{"compound": "AuPt₃Pd", "space_group": "C2/m", "method": "r2SCAN meta-GGA", "palladium electric field gradient (Vzz) [×10²¹ V/m²]": 1.25, "Pd NQCC (absolute value) [MHz]": 20.0, "highest-frequency Pd NQR line [MHz]": 5.65}
{"compound": "Sr3CaAu4As4", "space_group": "C2/m", "method": "PBEsol+D3(BJ)", "remark": "doubtful: it includes the strain energy of another functional's geometry", "formation energy from the elements [eV per atom]": -0.94}